formula  symmetry  system  theory  remark  result
Tl3BO3  P63/m  at 300 K  r²SCAN  -  constant-volume heat capacity 1.62 MJ/(m³ K)
LaCeOs2P2O2  P4mm  -  r²SCAN  -  electronic density of states N(E$_{F}$) with SO coupling 0.47 per eV per atom
(11-20)-oriented Mn6CN2 surface  P-31m, trigonal  film 4.7 angstroms in thickness  HSE  doubtful: it includes the strain energy of another functional's geometry  surface formation energy 1.33 J/m2
wurtzite ZnO  P63mc  Li on Zn's site next to a vacancy of Zn  HSE  -  trap level E$_{t}$ − E$_{v}$ (2-/3-) 2.01 eV; trap depth E$_{c}$ − E$_{t}$ (2-/3-) 0.52 eV
EuCl2  Pnma  -  r2SCAN+rVV10  -  one-dimensional r.m.s. amplitude of vibration of europium atoms at 298 K 0.120 Å; one-dimensional r.m.s. amplitude of vibration of chlorine atoms at 298 K 0.124 Å
Cu$_{9}$Sn$_{4}$Sr  I4/mcm  -  r²SCAN  -  ρ × λ (worst axis) 40.9 ×10⁻¹⁶ Ω m²
Br$_{6}$InMgTl  P312  -  HSE  -  calculated band gap 3.22 eV
In4Se3  Pnnm  In vacancy, site 4g at 0.1 0.43 0, in the growth that favours it most  r2SCAN+rVV10 with HSE06 band edges  -  defect formation energy E^f for a mid-gap Fermi level 0.49 eV